* InBr3 [R-3], interstitial In: r²SCAN+rVV10 with HSE06 band edges (remark: further charges may be stable) (+2/+3) charge transition level above the VBM 1.74 eV, (+2/+3) charge transition level below the CBM 2.06 eV, (+1/+2) charge transition level above the VBM 1.84 eV, (+1/+2) charge transition level below the CBM 1.97 eV, (-1/+1) charge transition level above the VBM 3.19 eV, (-1/+1) charge transition level below the CBM 0.61 eV
* Li3SmSb2 [P-3m1], Sm vacancy: r²SCAN with HSE06 band edges (remark: further charges may be stable; 4f levels left out) (-1/0) charge transition level above the VBM 0.00 eV, (-1/0) charge transition level below the CBM 0.07 eV, (-2/-1) charge transition level above the VBM 0.02 eV, (-2/-1) charge transition level below the CBM 0.06 eV, (-3/-2) charge transition level above the VBM 0.04 eV, (-3/-2) charge transition level below the CBM 0.03 eV